{"formula": "K3Pt4Pb4(310) surface", "sg": "I-43m", "xc": "r2SCAN", "γ_surf [J m-2]": 0.54}